formula	space group	theory	permittivity at 633 nm (ε1)	permittivity at 633 nm (ε2)
tetragonal Au4Mg4Pd5	I4/m, #87	r2SCAN	-10	15
tetragonal Ga2PdSc2	P4/mbm, #127	r2SCAN	3.2	19
hexagonal GePt2Sc	P6_3/mmc, #194	r2SCAN	0.73	12
hexagonal CaGaZn	P-6m2, #187	r2SCAN	-9.3	22
trigonal C2CrIn2Ti3	P3m1, #156	r2SCAN	6.1	23
orthorhombic Ca2CuMg2	Cmc2_1, #36	r2SCAN	-14	9.5
monoclinic Mg3Pd2Sn2	C2/m, #12	r2SCAN	-3.7	24
monoclinic HfP4Sr2Th	P2/m, #10	r²SCAN+rVV10	9.6	12
orthorhombic Ag3BaCa	Cmcm, #63	r2SCAN	-9.0	9.3
MnFePd4Ga2	P4/mmm	r2SCAN	-4.1	12
hexagonal PtScSi	P-62m, #189	r2SCAN	4.1	14
tetragonal Ga2NiRh	P4/mmm, #123	r2SCAN	-0.92	12
tetragonal As3CaCu4	P4/mmm, #123	r2SCAN	4.8	11
SrAgGa2Al	I-4m2	r2SCAN	6.6	18
orthorhombic LaPPd2	Cmcm, #63	r2SCAN	2.5	10
orthorhombic Al2Ir	Cmcm, #63	r2SCAN	7.0	7.3